Computed values

DFT-HSE06 gives the (10-14) face of BaMg(CO3)2 [No. 166] (O termination above 2 O, from the bulk band edges) a surface ionization energy of 7.07 eV.
r2SCAN and r2SCAN+rVV10 gives the barium bismuth fluoride BaBi2F12 [No. 2] a highest polar longitudinal frequency of 617 cm-1.
r2SCAN+rVV10 gives the strontium rhodium silicide Sr2RhSi [No. 160] a colour CIELAB (L*) of 76, a colour CIELAB (a*) of 15, a colour CIELAB (b*) of 0.00 and a colour CIELAB (C*) of 15.
DFT-r2SCAN predicts that LaYAu2 [P4/mmm] has a width of hyperbolic range of 0.00 eV and a mean interband ε2 from 800 to 2500 nm of 35.
DFT-r2SCAN predicts that the Pt-Au compound Pt2Au3 [No. 166] has a bulk modulus of 199 GPa.
r2SCAN+rVV10 predicts that the cesium copper chloride Cs2CuCl4 [No. 62] has a mean electron effective mass of 6.20 electron masses.
r2SCAN+rVV10 gives Y2SnTe4 [C2/m] an elastic constant (C11) of 52.2 GPa, an elastic constant (C12) of 25.5 GPa, an elastic constant (C13) of 23.4 GPa, an elastic constant (C22) of 66.5 GPa, an elastic constant (C23) of 21.7 GPa and an elastic constant (C33) of 60.0 GPa.
DFT-r2SCAN predicts that the Sr-Ir-Pd-Ga compound Sr2Ir3PdGa4 [No. 115] has a states at the Fermi level per eV per atom of its element (Sr 4d) of 0.26, a states at the Fermi level per eV per atom of its element (Ir 5d) of 0.41, a states at the Fermi level per eV per atom of its element (Pd 4d) of 0.15, a states at the Fermi level per eV per atom of its element (Ga 4s) of 0.063 and a states at the Fermi level per eV per atom of its element (Ga 4p) of 0.32.
DFT-r2SCAN gives the (10-10) face of GaSiO3 [No. 162] a surface energy of 1.36 J/m².
DFT-r2SCAN gives CuCNTe [No. 160] an elastic Debye temperature of 223.9 K.
HSE06 with spin–orbit coupling gives SiSe [No. 36] a undoped Seebeck coefficient (600 K) of -267 μV/K and a undoped Seebeck coefficient (900 K) of -185 μV/K.
r2SCAN+rVV10 gives the Mössbauer signal from 121Sb nuclei in rubidium tin antimonide RbSnSb [No. 160] an isomer shift against InSb (Sb) of -0.27 mm/s, a quadrupole coupling (Sb) of 5.88 mm/s, a field gradient Vzz (Sb) of -13.4 ×10²¹ V/m² and a field gradient's asymmetry (Sb) of 0.00.
DFT-r2SCAN predicts that the Y-Ir compound Y4Ir3 [No. 166] has a colour CIELAB (L*) of 78, a colour CIELAB (a*) of 0.00, a colour CIELAB (b*) of 13 and a colour CIELAB (C*) of 13.
DFT-r2SCAN predicts that the zirconium rhenium osmium silicide Zr3ReOsSi2 [No. 109] has a formation energy of -0.48 eV per atom.
DFT-PBEsol gives Cd2GeSiAs4 [I-4] a shear modulus (Hill average) of 30.55 GPa, a Young's modulus (Hill average) of 79.04 GPa, an elastic constant C11 of 94.66 GPa, an elastic constant C12 of 49.06 GPa and an elastic constant C13 of 51.14 GPa.
DFT-r2SCAN predicts that Sr2Ti6O11N2 [No. 8] has an elastic constant (C46) of 13.2 GPa.
DFT-HSE06 predicts that P substituting for O in Y4In2O [P21/m] (1 in 4) has a substitution energy of 4.41 eV.
DD-RSH-CAM gives antisite P on the Al sublattice in ordered In0.75Al0.25P [No. 215] a transition level above valence band (+2/+1) of 1.23 eV, a transition level below conduction band (+2/+1) of 0.85 eV, a transition level above valence band (+1/0) of 1.35 eV, a transition level below conduction band (+1/0) of 0.72 eV, a transition level above valence band (0/-1) of 2.04 eV and a transition level below conduction band (0/-1) of 0.03 eV.
r2SCAN with spin–orbit coupling predicts that AgPb2Br5 [C2/c] has a undoped carriers of each sign (900 K) of 7.6e+15 per cm³.
DFT-r2SCAN predicts that the Y-Sc-Pt-Pd compound Y2ScPt6Pd3 [No. 12] has a lattice constant a of 10.00 Å, a lattice constant b of 5.708 Å, a lattice constant c of 7.023 Å, a density of 14.18 g/cm³, a mean distance to the nearest neighbour of 2.821 Å and a β of the conventional cell of 90.94 °.
r2SCAN+U gives the silver copper cobalt fluoride AgCuCo2F8 [No. 65] a density of 4.97 g/cm³.
DFT-PBEsol gives the (100) surface of Co3Ni2O8 [C2/m] (4.4 Å film) a net magnetic moment of 0.09 μB per atom.
r2SCAN with spin–orbit coupling gives AlCr2S4 [Fd-3m] an orbital moments (spins along a, Cr) of -0.019 μB.
HSE06 with spin–orbit coupling predicts that the In0.9375Ga0.0625As0.9375Sb0.0625/In0.8125Al0.1875As0.75Sb0.25 heterojunction, strained to InAs (001) has an electron barrier from the first layer into the second of 0.309 eV, a hole barrier from the first layer into the second of -0.0753 eV, a theoretical first layer's gap of 0.202 eV and a theoretical second layer's gap of 0.436 eV.